Simulation summary

tetragonal Sr2CaZn3 in P4/mmm by r2SCAN -> CIE 1976 lightness 82, CIELAB a* 0.00, CIELAB b* 0.00, colour coordinate C* (CIELAB) 0.00
rhombohedral La2Ag5Zn12 in R-3m by r2SCAN -> CIE 1976 lightness 85, CIELAB a* -4, CIELAB b* 4, colour coordinate C* (CIELAB) 5
orthorhombic Pd6Au5Bi in Immm by r2SCAN -> CIE 1976 lightness 82, CIELAB a* 1, CIELAB b* 5, colour coordinate C* (CIELAB) 5
Y5InTe4 in I4/m by r2SCAN+rVV10 -> CIE 1976 lightness 66, CIELAB a* 0.00, CIELAB b* 9, colour coordinate C* (CIELAB) 9